Computed values

At the GGA-PBEsol level, La3LuBiSb3 [Amm2] shows a volume per atom of 32 Å³ per atom. At the r²SCAN level, Mg4HgZnO6 [P-3m1] shows a volume per atom of 10 Å³ per atom.